Computed values

When Y2CuIn8 (P4/mmm) is calculated with DFT (r2SCAN), the total spin moment is 0.00 μB/formula unit. We ran DFT (PBE) on TaNbNi2B2 (Pmc21) and found that its total magnetic moment is 0.00 μB/formula unit. We ran hybrid DFT (HSE06) on BaAgBiSe3 (P21/m) and found that its magnetic moment is 0.00 μB/formula unit. We ran DFT (PBE) on La₃Mn₂Co₇Ga₆ (#65) (remark: another spin order may be lower) and found that its net magnetic moment is 7.54 μB per formula unit. We ran PBE+U on MgEuNi (P213) (remark: another spin order may be lower) and found that its magnetic moment per formula unit is 7.14 μB. We ran r²SCAN+rVV10 on Li₂PbTeO₆ (#149) and found that its net magnetic moment per formula unit is 0.00 μB. We ran r²SCAN+rVV10 on Cs₂AgLuBr₆ (#225) and found that its total spin moment is 0.00 μB/formula unit. When Ba₂WMoO₆ (#225) is calculated with DFT (r2SCAN), the net magnetic moment is 2.0 μB per formula unit. When SrPdMnSi₂ (#22) is calculated with optB86b-vdW (remark: another spin order may be lower), the net moment per formula unit is 2.48 μB. We ran hybrid DFT (HSE06) on NaLaO₂ (#141) and found that its total spin moment is 0.00 μB per formula unit. When Pb₂GaTaO₆ (#146) is calculated with DFT (r2SCAN), the total spin moment is 0.00 μB/formula unit. When LaMn₄Ga₈ (#139) is calculated with PW91 (remark: other calculations of this phase find no net moment), the magnetic moment is 8.97 μB/formula unit.